DFT results

crystal & space group & method & remark & total magnetic moment [μB per formula unit] \\
\hline
trigonal HgPd$_{2}$Se$_{3}$ & P-3m1 & r2SCAN+rVV10 & - & 0.00 \\
tetragonal Cu$_{3}$VO$_{4}$ & I-42m & DFT-PBE & - & 0.00 \\
CeCr2VO6 & R3 & r2SCAN+U & - & 3.0 \\
tetragonal Zr$_{4}$ZnGa & I422 & DFT-r2SCAN & - & 0.00 \\
BiMn2SbO6 & Cmcm & PBE+U & - & 0.00 \\
alpha-Sr$_{2}$VO$_{4}$ & - & DFT (LDA) & other calculations of this phase find no net moment & 0.82 \\
YZn2 & Imma & DFT-PBEsol & - & 0.00 \\
distorted infinite-layer CaFeO$_{2}$ & - & DFT-HSE06 & - & 0.00 \\
orthorhombic Li$_{4}$Zn$_{5}$Si$_{3}$ & Pmm2 & r2SCAN+rVV10 & - & 0.00 \\
cubic IrTeI & F-43m & rev-vdW-DF2 & - & 0.00 \\
trigonal AgMgScCl$_{6}$ & P312 & r2SCAN+rVV10 & - & 0.00 \\
rhombohedral NH$_{4}$SiBr$_{3}$ & R3c & r2SCAN+D4 & - & 0.00 \\
orthorhombic Ti$_{3}$VC$_{4}$ & Cmmm & DFT-r2SCAN & - & 0.00 \\
LiHoCdP2 & P4/nmm & DFT-r2SCAN & 4f moments left out & 0.00 \\
tetragonal KNa$_{2}$VO$_{4}$ & I-42m & DFT-r2SCAN & - & 0.00 \\
monoclinic Lu$_{2}$TaReN$_{6}$ & Pc & r2SCAN+rVV10 & - & 0.00 \\
zinc-blende GaN & - & DFT-HSE06 & - & 0.00 \\
K2Zn2BeO4 & P-1 & DFT-r2SCAN & - & 0.00 \\
BaY2NiO5 & Immm & r2SCAN+U & - & 0.00 \\
Co2VSi & Fm-3m & TPSS & - & 3.00 \\
HfFeCo2B & P4/mmm & DFT-r2SCAN & - & 1.39 \\
orthorhombic LiMgCd & Cmcm & DFT-r2SCAN & - & 0.00 \\
trigonal Lu$_{2}$O$_{2}$Se & P-3m1 & rev-vdW-DF2 & - & 0.00 \\
Ga15ReN16 & I-43m & r2SCANh & - & 0.00 \\
tetragonal Cu$_{2}$Cd$_{5}$InS$_{8}$ & P-42m & DFT-r2SCAN & the magnetic order is undecided & 0.00 \\
cubic Au$_{2}$CoSn & Fm-3m & rSCAN & another spin order may be lower & 2.09 \\
cubic CsRbPb$_{2}$I$_{6}$ & Fm-3m & r2SCAN+rVV10 & - & 0.00 \\
NaNiTc2O8 & C2/m & r2SCAN+U & - & 1.00 \\
Mn5FeGe3 & P63/mcm & DFT-r2SCAN & the magnetic order is undecided & 0.00 \\
orthorhombic CsZnPSe$_{4}$ & I222 & r2SCAN+rVV10 & - & 0.00 \\
orthorhombic Sb$_{2}$Te$_{3}$ & Pmma & r2SCAN+D4 & - & 0.00 \\
tetragonal AgMg$_{2}$AlS$_{4}$ & I-4 & DFT-r2SCAN & - & 0.00 \\